First-principles data

At the PBEsol level, the (11-20) surface of Mg3Y2Au4 (P-3m1) (9.5 Å film) shows a specific surface energy of 1.09 J m-2.

According to r2SCAN, Rb2YH5 (#107) (remark: doubtful: it relaxed to a cell whose proportions differ from the given one's by over 8%; without LO-TO splitting) has a top zone-centre optical mode of 1353 cm⁻¹.

At the r2SCAN and HSE06 level, SrCaCuF6 (P-31c) shows a frequency of the most intense IR-active phonon of 339 cm⁻¹, an integrated intensity of the strongest infrared absorption band of 1216 km/mol, a sum of IR intensities of 2068 km/mol and a frequency of the highest polar LO mode of 483 cm⁻¹.

At the r2SCAN+DMFT at 600 K with a fixed double counting, paramagnetic level, Ti5VC6 (C2/m) shows a PM-state E_gap (DMFT) of 0.0 eV, a DFT+DMFT mass enhancement factor of 1.09, a γ per formula unit (DMFT) of 6.8 mJ/(mol K²), a largest single-axis instantaneous local moment from dynamical mean-field theory of 1.68 μ_B and a largest PM-state long-lived site magnetic moment along one axis calculated with DMFT of 0.09 μ_B.

According to r2SCAN+rVV10, Ca2YAgSe4 (P2/m) has a hole eff. mass (b direction) of 0.34 m_e, an effective hole mass mh parallel to [101] of 0.78 m_e and an effective hole mass mh parallel to [10−1] of 5.4 m_e.

At the r2SCAN level, Na8CeSi6O18 (#166) shows a bulk modulus of 93 GPa.

At the r2SCAN level, HgGe2O5 (#2) shows a me* of 0.25 m_e.

According to r2SCAN+rVV10, BaZnBiF (#129) has a ρ of 7.28 g/cm3.